r²SCAN predicts that CsZnP in P-6m2 has a unit cell volume (3 atoms) of 84.69 Å³. HSE predicts that tetragonal barium titanate has a unit cell volume (Z = 1) of 64.55 Å³ and a volume per atom of 12.91 Å³. r2SCAN+D4 gives (PCl3)(P4O9) in R3 a unit cell volume (hexagonal axes) of 996.0 Å³ and a number of atoms in the cell of 51. PET-OMat-S (machine-learned potential) gives Ti6Al2N in P-3m1 a unit cell volume of 136.5 Å³, a number of atoms in the cell of 9 and a volume per atom of 15.17 Å³. OFR2 gives BaAs2 in C2/c a unit cell volume of 334.2 Å³, a number of formula units Z of 4 and a volume per atom of 27.85 Å³. PET-OMat-S (machine-learned potential) predicts that La2BiTe in Cmme has a unit cell volume (32 atoms) of 1136 Å³ and a volume per atom of 35.51 Å³. vdW-DF3-opt2 gives Sn2GeS2Se4 in P3m1 a unit cell volume of 214.8 Å³, a number of atoms in the cell of 9 and a volume per atom of 23.87 Å³. HISS gives SiS2 in Pnnm a unit cell volume (6 atoms) of 100.2 Å³. GGA-PBEsol gives LiCo2Si in Fm-3m a unit cell volume (16 atoms) of 157.6 Å³. BLYP gives NaLaBi2O6 in R3 a unit cell volume (hexagonal axes, Z = 3) of 499.1 Å³ and a volume per atom of 16.64 Å³. r²SCAN predicts that Ti2RuCoSb2 in R3m has a unit cell volume (hexagonal axes, 18 atoms) of 323.5 Å³. AM05 gives ZrNbTi2Si4 in Pm a unit cell volume (Z = 1) of 122.6 Å³. vdW-DF-C09 predicts that rock-salt ZnO in Fm-3m has a unit cell volume of 76.79 Å³, a number of atoms in the cell of 8 and a volume per atom of 9.598 Å³. PET-OMat-S (machine-learned potential) predicts that Au8Ag in I4/mmm has a unit cell volume of 322.7 Å³ and a number of atoms in the cell of 18. r2SCAN+rVV10 gives Ni3ReO6 in R3 a unit cell volume (hexagonal axes) of 297.3 Å³ and a number of atoms in the cell of 30. GGA-PBEsol gives NiCo4Ge2 in R-3m a unit cell volume (hexagonal axes) of 246.5 Å³, a number of formula units Z of 3 and a volume per atom of 11.74 Å³. vdW-DF-C09 gives Ge5STe4 in I4/mmm a unit cell volume of 508.2 Å³, a number of atoms in the cell of 20 and a volume per atom of 25.41 Å³. r²SCAN predicts that Ca3Pd4As4 in Pmmm has a unit cell volume of 220.6 Å³ and a number of formula units Z of 1. r2SCAN+D3(BJ) predicts that CH4N2Te in Pnma has a unit cell volume of 435.2 Å³ and a number of formula units Z of 4. r2SCAN+U gives CaNiFeO(PO4)2 in Pnma a unit cell volume of 658.0 Å³ and a number of atoms in the cell of 56. GGA-PBEsol gives Cs2SiF6 in Fm-3m a unit cell volume (36 atoms) of 693.4 Å³. PET-OMAD-S (machine-learned potential) predicts that LiY4Zn2Al in R-3m has a unit cell volume (hexagonal axes, Z = 3) of 541.2 Å³. PET-OMAD-S (machine-learned potential) predicts that KHgAs in P63/mmc has a unit cell volume (Z = 2) of 176.3 Å³. MEAM (force field) predicts that Cr8Ni in C2/m has a unit cell volume of 212.8 Å³ and a number of atoms in the cell of 18.